Computed values

At the r²SCAN+U level, SrEuW4O12 (Pmm2) shows a unit-cell volume (18 atoms) of 237.4 Å³.

According to r²SCAN+rVV10, InGa3TeSe3 (P3m1) has a unit-cell volume (8 atoms) of 217.7 Å³.